Calculations on a LaH2(111)/rhombohedral CuAlO2(01-12) junction with r2SCAN+rVV10 yield a shortest distance across the interface of 1.73 Å and an interfacial dipole energy of -0.419 eV.
With r2SCAN+rVV10, we obtain for a trigonal SiO2(10-10)/cubic HfO2(110) junction a shortest distance across the interface of 1.62 Å.
With r2SCAN+rVV10, we obtain for a LaZn5(0001)/NaCl(100) junction a shortest distance across the interface of 3.05 Å and an interfacial dipole energy of 1.04 eV.
Calculations on P4/mmm MnIr(110) on F-43m BeTe(110) with r2SCAN+rVV10 yield a shortest distance across the interface of 2.23 Å and an interfacial dipole energy of 0.39 eV.
Calculations on a V2AlC(0001)/SrTiO3(110) junction with r2SCAN+rVV10 yield a shortest distance across the interface of 1.95 Å and an interfacial dipole energy of 0.98 eV.
With r2SCAN+rVV10, we obtain for I4/mmm ZrAl3(001) on I4/mmm Ba2ZrS4(001) a shortest distance across the interface of 2.41 Å and an interfacial dipole energy of 1.67 eV.
With r2SCAN+rVV10, we obtain for an AlInP2(001) [zincblende (100)]/ZnSiAs2(100) junction, coincidence cell 4 a minimum film–substrate interatomic distance of 2.32 Å and a dipole at the interface of 0.38 eV.
With r2SCAN+rVV10, we obtain for a CuTe(001)/cubic ZnS(110) junction a shortest distance across the interface of 3.54 Å and an interfacial dipole energy of -0.328 eV.
Calculations on an Ag(111)/SrWO4(112) junction with r2SCAN+rVV10 yield a shortest distance across the interface of 2.31 Å and an interfacial dipole energy of 0.464 eV.
With r2SCAN+rVV10, we obtain for a ScPd3(100)/NaTmS2(10-14) junction a shortest distance across the interface of 2.57 Å and an interfacial dipole energy of 0.78 eV.
Calculations on a Pt2Si3(0001)/HgF2(111) junction with r2SCAN+rVV10 yield a shortest distance across the interface of 1.65 Å and an interfacial dipole energy of -1.50 eV.
Calculations on a Sn(100)/Sb2Te3(0001) junction with r2SCAN+rVV10 yield a shortest distance across the interface of 3.27 Å and an interfacial dipole energy of -0.22 eV.
With r2SCAN+rVV10, we obtain for a Pd3B(001)/ZnTe(110) junction a shortest distance across the interface of 2.47 Å and an interfacial dipole energy of 0.45 eV.
Calculations on a Bi2Se3(0001)/SiO2(110) [I-42d] junction with r2SCAN+rVV10 yield a shortest distance across the interface of 2.06 Å.
With r2SCAN+rVV10, we obtain for a La2BiO2(101)/cubic CdS(110) junction a shortest distance across the interface of 2.30 Å and an interfacial dipole energy of -3.37 eV.
With r2SCAN+rVV10, we obtain for a PdAs2(100)/LaCuO2(01-12) junction a shortest distance across the interface of 1.88 Å and an interfacial dipole energy of 2.20 eV.
With r2SCAN+rVV10, we obtain for a Ti(0001)/MgMoN2(0001) junction a shortest distance across the interface of 3.04 Å and an interfacial dipole energy of 1.24 eV.
With r2SCAN+rVV10, we obtain for a Ni3Si(110)/B6As(10-11) junction a shortest distance across the interface of 1.97 Å and an interfacial dipole energy of -1.25 eV.
Calculations on P-4m2 AlInAs2(001) [zincblende (100)] on I-42d ZnGeAs2(100), fit 3 with r2SCAN+rVV10 yield a minimum film–substrate interatomic distance of 2.40 Å.
With r2SCAN+rVV10, we obtain for a Na(110)/Lu2WO6(001) junction a shortest distance across the interface of 2.25 Å and an interfacial dipole energy of -0.873 eV.
With r2SCAN+rVV10, we obtain for I4/mmm ZrH2(101) on P21/m HfS3(001) a shortest distance across the interface of 2.39 Å and an interfacial dipole energy of -1.07 eV.
Calculations on Pm-3m AuZn(110) on I4/mmm Li2CN2(213) with r2SCAN+rVV10 yield a shortest distance across the interface of 2.05 Å and an interfacial dipole energy of 0.993 eV.
With r2SCAN+rVV10, we obtain for Cmce Ga(001) on P-3m1 MgI2(01-11) a shortest distance across the interface of 3.05 Å and an interfacial dipole energy of -0.123 eV.